Calculated properties

SrZrSb₂ (#160); HSE06 hybrid DFT; calculated band gap with SOC 0.00 eV
TiNi₇Sb₂As₂ (#139); r2SCAN meta-GGA; C_abs/V of a small sphere in water (400–700 nm) 14 μm²/μm³; C_abs/V of a small sphere in water (700–1350 nm) 3.7 μm²/μm³
Ba2PtAu (Amm2), neutral Au vacancy, Au-rich; r2SCAN meta-GGA; defect formation enthalpy ΔHf 1.47 eV
C4H8N12O6 (P21/c); HSEsol+SOC; calculated lowest direct band-gap energy E_dir 3.087 eV; reciprocal of the direction-averaged inverse hole effective mass 2.474 m₀
Ca₄RhIr (#15); r2SCAN meta-GGA; ε2^inter(0.5 eV) 36; ε2^inter(0.75 eV) 31; ε2^inter(1 eV) 27; ε2^inter(1.25 eV) 21; ε2^inter(1.5 eV) 17; ε2^inter(2 eV) 13
EuSbO₂Br (#63); r²SCAN shifted to the HSE06 gap; calculated absorption onset relative to the band gap 0.08 eV; optical absorption edge at 10 μm⁻¹ (direct transitions only) 3.33 eV; absorption coefficient at 589 nm from direct transitions 0.00 per μm; theoretical maximum power conversion efficiency of a 0.5 μm thick solar cell from direct absorption 14.2 %
Pb4CoCuAg2N2 (I4/mmm); r2SCAN meta-GGA; lowest zone-center optical phonon frequency (negative if imaginary) -32.56 cm-1
Sr₂ZnMoN₄ (#59); r2SCAN meta-GGA (remark: elastically unstable); single-crystal elastic constant C44 -33.6 GPa; single-crystal elastic constant C55 41.4 GPa; single-crystal elastic constant C66 53.1 GPa
SrRhIrP₂ (#154); r2SCAN meta-GGA; average volume per atom 18.5 Å³/atom
Na₂AgPtO₄ (#10); r2SCAN meta-GGA; largest local spin moment inside an integration sphere 0.36 μ_B
P63/mmc La(0001) on Fm-3m CaO(100); r²SCAN+rVV10; shortest film–substrate distance 2.59 Å; dipole potential step across the interface 2.43 eV
nickel niobate (#136); r²SCAN+U; E_hull 30 meV atom⁻¹; calculated density 5.55 g/cc